| Formula | Space group | Functional | Thermoelectric power of the undoped crystal at 900 K [uV/K] |
|---|---|---|---|
| Nb2Cs5S4Cl9 | Immm | r²SCAN with spin–orbit coupling | 317 |